Computed values

Formula & Symmetry & Functional & Unit cell volume (16 atoms) [Å³] & Volume per atom [Å³] \\
\hline
chalcopyrite silver aluminum sulfide & I-42d, No. 122 & r2SCAN & 339.0 & 21.19 \\